Computed values

| Compound | Space group | System | Method | Remark | Result |
|---|---|---|---|---|---|
| magnesium orthotellurate (Mg3TeO6) | R3 | magnesium on the tellurium site (MgTe) | r²SCAN with HSE06 band edges | further charges may be stable | (−3/−4) CTL above the VBM 4.87 eV; (−3/−4) CTL below the CBM 0.17 eV |
| CHf2N4 | P-3m1 | hafnium self-interstitial (Hf(i)) | HSE06 | - | (−1/−2) CTL above the VBM 3.11 eV; (−1/−2) CTL below the CBM 0.44 eV |
| olivine-type Ca2Se4Si | - | selenium vacancy (VSe), 8d site (0.17, 0.54, 0.26) | DD-RSH-CAM | further charges may be stable | (+2/+1) CTL above the VBM 1.64 eV; (+2/+1) CTL below the CBM 2.57 eV; (+1/0) CTL above the VBM 1.89 eV; (+1/0) CTL below the CBM 2.32 eV |
| strontium titanium oxide Sr6TiO8 | Fm-3m | niobium incorporated on the titanium sublattice (NbTi) | HSE06 | further charges may be stable | (+1/0) CTL above the VBM 4.09 eV; (+1/0) CTL below the CBM 0.66 eV |
| 6H-SiC | P63mc | Si vacancy, site 2b at 1/3 2/3 0.17 | r²SCAN with HSE06 band edges | - | (+2/+1) CTL above the VBM 1.44 eV; (+1/−1) CTL above the VBM 1.92 eV; (+1/−1) CTL below the CBM 1.00 eV; (−1/−2) CTL above the VBM 2.60 eV; (−1/−2) CTL below the CBM 0.32 eV |
| chalcopyrite As2BeGe | - | aluminum incorporated on the beryllium sublattice (AlBe) | r²SCAN with HSE06 band edges | - | (+1/0) CTL above the VBM 1.26 eV; (+1/0) CTL below the CBM 0.03 eV |
| half-Heusler AuScSn | F-43m | gold self-interstitial (Au(i)) | r²SCAN with HSE06 band edges | - | (0/−1) CTL above the VBM 0.06 eV; (0/−1) CTL below the CBM 0.25 eV |
| zinc zirconium niobium oxide ZnZrNb2O8 | P2 | lithium incorporated on the zinc sublattice (LiZn) | r²SCAN with HSE06 band edges | - | (0/−1) CTL above the VBM 0.94 eV; (0/−1) CTL below the CBM 3.91 eV |
| sodium triselenide (Na2Se3) | Pnma | antimony incorporated on the selenium sublattice (SbSe), 4c (0.38, 0.25, 0.2) | DD-RSH-CAM | - | (+1/0) CTL above the VBM 0.45 eV; (+1/0) CTL below the CBM 1.34 eV; (0/−1) CTL above the VBM 1.48 eV; (0/−1) CTL below the CBM 0.31 eV |
| bixbyite scandium oxide | - | aluminum-nitrogen pair (AlSc–NO) | PBE0 | Al_Sc–N_O(+5) can rearrange into a lower defect; the host may rearrange around Al_Sc–N_O(+5) | (+5/+4) CTL above the VBM 0.63 eV |
| silver mercury aluminum sulfide AgHg2AlS4 | I-42m | lanthanum incorporated on the mercury sublattice (LaHg) | HSE06 | - | (+1/0) CTL above the VBM 1.57 eV; (+1/0) CTL below the CBM 0.00 eV |
| Ga2GeN4Zn | I-42m | lithium incorporated on the zinc sublattice (LiZn) | r²SCAN with HSE06 band edges | further charges may be stable | (0/−1) CTL above the VBM 0.48 eV; (0/−1) CTL below the CBM 2.51 eV |
| BeCN2 | I-42d | O on N's site | r²SCAN with HSE06 band edges | further charges may be stable | (+1/−1) CTL above the VBM 3.01 eV; (+1/−1) CTL below the CBM 2.79 eV |
| BBrO3Pb2 | P321 | bromine vacancy (VBr) | r²SCAN with HSE06 band edges | - | (+1/0) CTL above the VBM 3.41 eV; (+1/0) CTL below the CBM 0.88 eV; (0/−1) CTL above the VBM 3.71 eV; (0/−1) CTL below the CBM 0.57 eV |
| Lu2O4 | C2/m | fluorine incorporated on the oxygen sublattice (FO), Wyck. 4i, x/a = 0.15, y/b = 0, z/c = 0.85 | HSE06 | - | (+1/−1) CTL above the VBM 2.01 eV; (+1/−1) CTL below the CBM 3.91 eV |
| double perovskite calcium orthotellurate | - | carbon incorporated on the oxygen sublattice (CO), Wyckoff 4e, x = 0.26, y = 0.73, z = 0.43 | HSE06 | - | (+4/+2) CTL above the VBM 2.49 eV; (+4/+2) CTL below the CBM 2.96 eV; (−1/−2) CTL above the VBM 4.44 eV; (−1/−2) CTL below the CBM 1.01 eV |
| AsCuGeS | R3m | aluminum incorporated on the germanium sublattice (AlGe) | r²SCAN with HSE06 band edges | - | (0/−1) CTL above the VBM 0.07 eV; (0/−1) CTL below the CBM 0.32 eV |
| ordered Mg0.5Cd0.5Te0.25Se0.75 | C2 | cadmium vacancy (VCd) | HSE06 | further charges may be stable | (+2/0) CTL above the VBM 0.78 eV; (+2/0) CTL below the CBM 1.60 eV; (0/−1) CTL above the VBM 1.03 eV; (0/−1) CTL below the CBM 1.36 eV; (−1/−2) CTL above the VBM 1.25 eV; (−1/−2) CTL below the CBM 1.14 eV |
| BaO9Si3Sn | P-6c2 | tin on the barium site (SnBa) | r²SCAN with HSE06 band edges | further charges may be stable | (0/−1) CTL above the VBM 5.15 eV; (0/−1) CTL below the CBM 0.64 eV |
| Pb4O(BO3)(PO4) | P21/c | Pb vacancy, site 4e at 0.27 0.51 0.77 | r²SCAN with HSE06 band edges | further charges may be stable | (0/−2) CTL above the VBM 0.94 eV; (0/−2) CTL below the CBM 2.98 eV; (−2/−3) CTL above the VBM 3.69 eV; (−2/−3) CTL below the CBM 0.22 eV |
| scandium indium oxide Sc4In2O9 | P-3c1 | scandium self-interstitial (Sc(i)) | r²SCAN with HSE06 band edges | further charges may be stable | (+3/+2) CTL above the VBM 3.79 eV; (+3/+2) CTL below the CBM 1.64 eV; (+2/+1) CTL above the VBM 4.60 eV; (+2/+1) CTL below the CBM 0.83 eV |
| lithium orthoniobate (Li3NbO4) | P2/c | manganese incorporated on the lithium sublattice (MnLi), Wyckoff 2f, x = 0.5, y = 0.87, z = 0.25 | r²SCAN with HSE06 band edges | further charges may be stable | (+3/+2) CTL above the VBM 2.52 eV; (+3/+2) CTL below the CBM 2.96 eV; (+2/+1) CTL above the VBM 3.04 eV; (+2/+1) CTL below the CBM 2.43 eV; (+1/0) CTL above the VBM 5.00 eV |
| samarium oxyfluoride (SmOF) | R-3m | interstitial hydrogen (H(i)) | DD-RSH-CAM | 4f levels left out | (+1/−1) CTL above the VBM 5.01 eV; (+1/−1) CTL below the CBM 2.98 eV |
| β-tellurium trioxide | - | fluorine incorporated on the oxygen sublattice (FO) | DD-RSH-CAM | further charges may be stable | (+1/0) CTL above the VBM 4.02 eV; (+1/0) CTL below the CBM 0.04 eV |